Simulation summary

TlZr2TaO8 (Cmmm) by r²SCAN → E above hull 59 meV/atom, E_coh per atom 6.57 eV per atom, calculated density 7.46 g/cm3, spin-orbit-corrected formation energy per atom -2.880 eV per atom
MgZr₂N₃ (Pnma) by r²SCAN → Drude plasma energy ħΩ_p 4.61 eV, root-mean-square Fermi velocity 7.39 ×10⁵ m/s, product of resistivity and mean free path 18.0 ×10⁻¹⁶ Ω m², minimum unscreened plasma frequency 3.80 eV, largest principal plasma frequency 5.80 eV, ρλ product along the best axis 12.2 ×10⁻¹⁶ Ω m²
CaSnO₃ (R3̄), n-type carriers by HSE06 + SOC → thermopower S with 1e+18 carriers/cm³ at 600 K -461 uV/K, thermopower S with 1e+19 carriers/cm³ at 600 K -267 uV/K, thermopower S with 1e+20 carriers/cm³ at 600 K -102 uV/K
Sc₂Cd₂C (R3̄m) by r²SCAN → ⟨V_Bader⟩(Sc) 11.6 Å³, ⟨V_Bader⟩(Cd) 27.1 Å³, ⟨V_Bader⟩(C) 17.6 Å³
Im-3m Ta(100) on P42/mnm ZnF2(100) by r2SCAN+rVV10 (remark: this method failed a lab check: work of separation) → work of separation W_sep 2.21 J/m2
BaSe₂ (C2/c), substitutional Sb impurity at the Se site (SbSe) by HSE (remark: further charges may be stable) → transition level ε(+/−) measured from the VBM 0.84 eV, transition level ε(+/−) measured down from the CBM 0.80 eV
Pt₃Au₂ (P3̄m1) by GGA-PBEsol → min. optical phonon freq. at Γ (imag. as negative) 26.55 cm-1
Sr₃Y(BO₃)₃ (R3̄) by r²SCAN → valence-band hole effective mass within the ab plane 10 m_e, mh* (∥ c) 7.0 m_e